Computed values

Q: What does HSE give for Pb2MgF6 (space group P21/c)?
A: The volume of the conventional unit cell (Z = 2) is 258.7 Å³.

Task: estimate the HSE result for ScIn3AlN5 (space group Imm2).
Answer: volume of the conventional unit cell 282.2 Å³ and number of formula units Z 2

Q: What does GGA-PBEsol give for KY2NbO6 (space group R3)?
A: The volume of the conventional unit cell (hexagonal axes, 30 atoms) is 433.0 Å³ and the volume per atom is 14.43 Å³.

Q: What does GFN1-xTB (tight binding) give for Rh6Pt (space group C2/m)?
A: The volume of the conventional unit cell is 206.7 Å³, the number of formula units Z is 2 and the volume per atom is 14.76 Å³.

Q: What does PET-OMat-S (machine-learned potential) give for In4PAsSb2 (space group Pmm2)?
A: The volume of the conventional unit cell (8 atoms) is 256.9 Å³ and the volume per atom is 32.11 Å³.

Q: What does HSE give for Cu3Rh4Ge2 (space group P-3m1)?
A: The volume of the conventional unit cell (Z = 1) is 117.1 Å³.

Task: estimate the r2SCAN+rVV10 result for Zr2C (space group R-3m).
Answer: volume of the conventional unit cell (hexagonal axes, 9 atoms) 154.7 Å³

Task: estimate the SevenNet-l3i5 (machine-learned potential) result for HfTiPt10 (space group C2/m).
Answer: volume of the conventional unit cell 380.0 Å³ and number of atoms in the cell 24

Q: What does PET-MAD-S 1.6 (machine-learned potential) give for antiperovskite Sr3NBi?
A: The volume of the conventional unit cell is 142.3 Å³ and the number of formula units Z is 1.

Q: What does OFR2 give for Mg3TaAu4 (space group P4/mmm)?
A: The volume of the conventional unit cell is 136.1 Å³ and the number of formula units Z is 1.

Task: estimate the SevenNet-l3i5 (machine-learned potential) result for SnSi3 (space group P3m1).
Answer: volume of the conventional unit cell (12 atoms) 287.0 Å³ and volume per atom 23.92 Å³

Task: estimate the HSE06+D3 result for HfPI (space group Pmmn).
Answer: volume of the conventional unit cell 162.0 Å³ and number of atoms in the cell 6

Q: What does SevenNet-l3i5 (machine-learned potential) give for Bi2PbSnO6 (space group Pmm2)?
A: The volume of the conventional unit cell (10 atoms) is 174.3 Å³.

Task: estimate the rev-vdW-DF2 result for Na3Si17 (space group Fd-3m).
Answer: volume of the conventional unit cell (160 atoms) 3218 Å³

Q: What does r²SCAN give for RbSnIO6 (space group P6322)?
A: The volume of the conventional unit cell is 307.8 Å³ and the number of formula units Z is 2.

Q: What does r²SCAN give for SrCo3O6 (space group P-31m)?
A: The volume of the conventional unit cell is 119.1 Å³ and the number of atoms in the cell is 10.